Computed values

With r²SCAN+rVV10, we obtain for MgPo (F-43m, no. 216) a magnetic moment per formula unit of 0.00 μB.
Calculations on GeTeTh (I4/mmm, no. 139) with r2SCAN yield a magnetic moment per formula unit of 0.00 μB.
With r²SCAN+rVV10, we obtain for Se6U2Zr (C2/m, no. 12) a magnetic moment per formula unit of 4.00 μB.
Calculations on Ge2TeO6 (P-31m) with r2SCAN yield a magnetic moment per formula unit of 0.00 μB.
Calculations on CuO6Pb2Re (Fm-3m, no. 225) with PBEsol yield a magnetic moment per formula unit of 0.39 μB.
Calculations on orthorhombic perovskite O3RuSr with r2SCAN yield a magnetic moment per formula unit of 2.0 μB.
With r2SCAN, we obtain for BBeCN3 (P21/m, no. 11) a magnetic moment per formula unit of 0.00 μB.
Calculations on AlCr4Fe8Ga3 (P-43m, no. 215) with optPBE-vdW (remark: doubtful; another spin order may be lower) yield a magnetic moment per formula unit of 8.93 μB.
With r2SCAN, we obtain for marcasite-type CoSe2 a magnetic moment per formula unit of 1.00 μB.
With r2SCAN, we obtain for Ba16FeGe15Si16 (R3) a magnetic moment per formula unit of 0.00 μB.
With r²SCAN+U, we obtain for Cu2F8LiLu (I422, no. 97) a magnetic moment per formula unit of 0.00 μB.
With LDA, we obtain for L12 PtNi3 (Pm-3m) a magnetic moment per formula unit of 2.18 μB.